Computed values

rhombohedral Ca2Co3Cu intermetallic [R-3m] (on the lattice of Ca2Co3Au) was studied in DFT (r2SCAN), where its lowest optical phonon at the zone centre (negative if imaginary) equals 101.3 cm⁻¹.